Crystal & Symmetry & System & Method & Remark & Result \\
\hline
strontium metasilicate & P$\bar{1}$ & hydrogen in an interstitial position, growth conditions giving the lowest defect formation energy & r²SCAN with HSE06 band edges & - & E$_{form}$ at the VBM (q = +1) -1.94 eV; E$_{form}$ at the VBM (q = 0) 3.07 eV; E$_{form}$ at the VBM (q = -1) 6.35 eV \\
CuSbS$_{3}$ & R$\bar{3}$ & hydrogen in an interstitial position, growth conditions giving the lowest defect formation energy & r²SCAN+rVV10 with HSE06 band edges & further charges may be stable & E$_{form}$ at the VBM (q = +1) 0.10 eV \\
lead uranate & Pbcm & oxygen vacancy, Wyckoff position 8e (0.3, 0.09, 0.58), at the chemical potential limit most favorable to the defect & r²SCAN with HSE06 band edges & further charges may be stable & E$_{form}$ at the VBM (q = +2) -2.40 eV; E$_{form}$ at the VBM (q = +1) -0.89 eV \\
magnesium germanium diarsenide & I$\bar{4}$2d & germanium vacancy, growth conditions giving the lowest defect formation energy & r²SCAN with HSE06 band edges & further charges may be stable & E$_{form}$ at the VBM (q = -4) 7.90 eV \\
AgGaSiS$_{4}$ & I$\bar{4}$ & silicon vacancy, growth conditions giving the lowest defect formation energy & r²SCAN with HSE06 band edges & further charges may be stable & E$_{form}$ at the VBM (q = +2) 0.80 eV; E$_{form}$ at the VBM (q = +1) 1.57 eV; E$_{form}$ at the VBM (q = 0) 2.16 eV; E$_{form}$ at the VBM (q = -1) 4.46 eV; E$_{form}$ at the VBM (q = -2) 6.45 eV; E$_{form}$ at the VBM (q = -3) 9.42 eV \\
laurionite-type barium hydroxide iodide & - & substitutional nitrogen impurity at the oxygen site, growth conditions giving the lowest defect formation energy & r²SCAN+rVV10 with HSE06 band edges & - & E$_{form}$ at the VBM (q = +1) 1.64 eV; E$_{form}$ at the VBM (q = 0) 3.23 eV; E$_{form}$ at the VBM (q = -1) 5.96 eV \\
LiNbO3-type ZnSnO3 & R3c & Sn on Zn's site, in the growth that favours it most & r²SCAN with HSE06 band edges & further charges may be stable & E$_{form}$ at the VBM (q = +2) -5.33 eV; E$_{form}$ at the VBM (q = +1) -2.24 eV \\
scheelite-type barium tungsten oxide & - & substitutional samarium impurity at the barium site, growth conditions giving the lowest defect formation energy & r²SCAN with HSE06 band edges & further charges may be stable & E$_{form}$ at the VBM (q = +1) -3.96 eV \\